Computed values

According to r2SCAN+U, Zn₂MnTeO₆ (C2/c) has a lattice vibrational entropy at 50 K of 13 J/(mol K), a lattice vibrational entropy at 100 K of 49 J/(mol K), a lattice vibrational entropy at 200 K of 129 J/(mol K), a lattice vibrational entropy at 298 K of 197 J/(mol K), a lattice vibrational entropy at 600 K of 347 J/(mol K) and a lattice vibrational entropy at 1000 K of 468 J/(mol K).